Calculated properties

## KVO₃ [Pbcm, No. 57]
B3LYP results
electronic part of the relative permittivity (ε_el): 2.88